Calculated properties

| crystal | space group | functional | result |
|---|---|---|---|
| GaMo | Cmcm | HSE12 | unit-cell volume 119.0 Å³; number of formula units Z 4 |
| Ni3SO6 | R-3 | PBE+U | unit-cell volume (hexagonal axes) 578.4 Å³; number of formula units Z 6 |